Calculated properties

In3AlP2Sb2 [Pmm2] / PET-MAD-S 1.6 (machine-learned potential) / cell volume 228.9 Å³ / number of formula units Z 1
CrNiF4 [Cmmm] / DFT (PBEsol) (remark: not the ground state) / conventional cell volume 137.4 Å³ / number of formula units Z 2
Pd3Al [Pm-3m] / DFT-LDA / unit cell volume (Z = 1) 55.79 Å³
KBrI6 [C2/m] / DFT (PBEsol) / conventional cell volume 735.5 Å³ / number of formula units Z 2